Simulation summary

[r2SCAN] europium(II) borohydride (No. 60): Nv at 300 K = 9.1e+20 cm^-3, VB1–VB2 splitting in the spin channel of the VBM = 0.00 eV